When a-ZrO$_2$-MgO (43 mol% MgO, balance ZrO$_2$) is calculated with r²SCAN+rVV10 (remark: a learned potential made the glass; this method failed its lab check; its conductivities tend to be low), the Allen-Feldman thermal conductivity at 300 K is 1.06 W/(m K) and the thermal diffusivity at 300 K is 0.419 mm²/s. When intermetallic ZrRh$_5$In$_4$ (space group P4/mmm) is calculated with r²SCAN, the electrons per atom (filled shells, In 5p) is 2.0 and the band centre from the Fermi level (filled shells, In 5p) is -4.13 eV. When dysprosium sulfide (Dy$_2$S$_3$) (space group Pnma) is calculated with r²SCAN (remark: 4f levels left out), the calculated band gap is 0.9 eV. In the lab, it shows a band gap of 1.77 eV (orthorhombic). When electrons in KDyS2 (space group R-3m) is calculated with HSE06, the Seebeck coefficient at 300 K (doping 1e+18 per cm³) is -531 μV/K, the Seebeck coefficient at 300 K (doping 1e+19 per cm³) is -334 μV/K, the Seebeck coefficient at 300 K (doping 1e+20 per cm³) is -152 μV/K and the Seebeck coefficient at 300 K (doping 1e+21 per cm³) is -42 μV/K. When rubidium lithium magnesium oxide (RbLiMgO$_2$) (space group C2/m) is calculated with r²SCAN, the energy above hull is 3 meV/atom, the cohesive energy is 4.04 eV/atom and the density is 3.56 g/cm³. We ran r²SCAN+rVV10 on a hexagonal Ru (0001)/cubic LaSb (100) stack and found that its work of separation is 2.55 J/m², its shortest distance across is 2.68 Å and its contact potential is 1.20 eV. When the Mn$_{Ga}$–Sn$_{Ga}$ pair in gallium nitride (GaN) is calculated with HSE06 (remark: shallow levels aren't counted), the highest stable charge is 2 e and the lowest stable charge is 0 e. We ran GW (G0W0 from r²SCAN) on magnesium zinc phosphide (MgZn$_2$P$_2$) (space group P-3m1) and found that its calculated least direct gap is 2.23 eV, its quasiparticle weight at valence top is 0.77, its quasiparticle weight at conduction bottom is 0.79, its calculated band gap with spin-orbit coupling is 1.38 eV and its calculated least direct gap with spin-orbit coupling is 2.22 eV.